DFT results

Crystal  Symmetry  Method  Result
Zn2Ti5O12  R-3  r2SCANh  unit cell volume (hexagonal axes, 57 atoms) 579.7 Å³; volume per atom 10.17 Å³
rhombohedral Mg2BiSbO6  R-3, No. 148  GGA-PBEsol  unit cell volume (hexagonal axes, 30 atoms) 396.3 Å³
Mg5Se4Te  R3m  SevenNet-0 (machine-learned potential)  unit cell volume (hexagonal axes) 848.3 Å³; number of atoms in the cell 30
cubic La2NbAg  Fm-3m, No. 225  r²SCAN  unit cell volume 442.1 Å³; number of atoms in the cell 16